First-principles data

Compound, Space group, Method, Result
Ag2Al2SeTe3, "C2, no. 5", "the study of doping limits (r²SCAN+rVV10, against HSE06's band edges)", p-type doping limit above the valence-band top -0.08 eV; n-type doping limit below the conduction-band bottom 0.98 eV
Lu2Sn2O7, Fd-3m, "the study of doping limits (r²SCAN, against HSE06's band edges)", p-type doping limit above the valence-band top 1.14 eV; n-type doping limit below the conduction-band bottom 0.45 eV
CaO6V2, "C2/m, no. 12", "the study of doping limits (r²SCAN, against HSE06's band edges)", p-type doping limit above the valence-band top 1.95 eV; n-type doping limit below the conduction-band bottom 0.71 eV; lower doping limit 0.71 eV
N9Sb, "R-3, no. 148", "the study of doping limits (r²SCAN+rVV10, against HSE06's band edges)", p-type doping limit above the valence-band top 2.96 eV; higher doping limit 2.96 eV
Se3TeZn4, "I-42m, no. 121", "the study of doping limits (r²SCAN+rVV10, against HSE06's band edges)", p-type doping limit above the valence-band top -0.34 eV; n-type doping limit below the conduction-band bottom 0.02 eV
CuInMgTe3, "C222_1, no. 20", "the study of doping limits (r²SCAN+rVV10, against HSE06's band edges)", p-type doping limit above the valence-band top 0.32 eV; n-type doping limit below the conduction-band bottom 0.48 eV; lower doping limit 0.32 eV